{"compound": "HfAgCsTe3", "space_group": "P21/m, monoclinic", "system": "Cs antisite on the Ag site (Cs_Ag), under the most favorable growth conditions for the defect", "method": "r2SCAN+rVV10 with HSE06 band edges", "charge-state +2 formation energy (EF at the VB maximum) [eV]": 3.00, "charge-state +1 formation energy (EF at the VB maximum) [eV]": 2.92, "charge-state 0 formation energy (EF at the VB maximum) [eV]": 2.79}
{"compound": "YPd6Sn4", "space_group": "P-6m2", "method": "r2SCAN", "ρλ product along the least favorable axis [×10⁻¹⁶ Ω m²]": 21.2}
{"compound": "Sc2GeS4", "space_group": "Pnma, orthorhombic", "method": "r2SCAN", "constant-volume specific heat (Cv, 298 K) [J/g·K]": 0.546}
{"compound": "La4Ge2As", "space_group": "I-42d", "method": "r2SCAN", "remark": "metallic, and in good metals electrons carry most of the heat", "B/G": 1.95, "longitudinal elastic wave velocity (vl) [km/s]": 3.86, "S-wave velocity VS [km/s]": 2.13, "average acoustic velocity [km/s]": 2.37, "TD [K]": 230, "minimum lattice thermal conductivity κ_min [W/(m K)]": 0.48}
{"compound": "Ta5Mn2", "space_group": "I4/mmm, tetragonal", "method": "PBEsol", "net magnetic moment μ [μB/atom]": 0.1}
{"compound": "NbP (103) grown on MgTiO3 (10-14)", "method": "r2SCAN+rVV10", "remark": "this method failed a lab check: work of separation", "work of separation [J/m²]": 1.07}
{"compound": "HfCaN2", "space_group": "Fd-3m, cubic", "system": "neutral N vacancy defect (Vac_N), under nitrogen-rich conditions", "method": "r2SCAN", "E_form [eV]": 3.0}
{"compound": "melt-quenched amorphous gallium indium tin zinc oxide (Ga0.31In0.29Sn0.21Zn0.19O1.51)", "method": "r2SCAN+rVV10", "remark": "a learned potential made the glass", "density ρ [g/cm3]": 6.17}
{"compound": "ordered Hf0.5Zr0.5O2", "space_group": "Pc, monoclinic", "system": "La–Mg complex (La_Hf–Mg_Hf), modeled as an ordered alloy", "method": "r2SCAN", "remark": "the host may rearrange around La_Hf–Mg_Hf(+2); the host may rearrange around La_Hf–Mg_Hf(+1)", "transition level ε(+2/+1) measured from the VBM [eV]": -0.24}
{"compound": "V2TiSrO8", "space_group": "P-3m1, trigonal", "system": "P-3 symmetry prior to optimization", "method": "r2SCAN", "relative energy vs. the P-3m1 polymorph [meV atom⁻¹]": 0.00}
{"compound": "amorphous C50H50 at 2.273 g/cm³", "method": "r2SCAN+rVV10", "remark": "a learned potential made the glass; the glass is under strong stress", "harmonic phonon specific heat at 500 K [J/g·K]": 1.69, "harmonic phonon specific heat at 600 K [J/g·K]": 2.00}
{"compound": "3C-silicon carbide", "space_group": "F-43m, cubic", "method": "r2SCAN", "Kurtz–Perry effective second-harmonic generation coefficient dKP [pm/V]": 8.00, "maximum SHG coefficient d for parallel pump and harmonic polarizations [pm/V]": 10.9, "optical index n": 2.554, "nonlinear optical Miller delta δM [pm/V]": 0.048, "measured": "refractive index 2.65 (cubic, at 589 nm)"}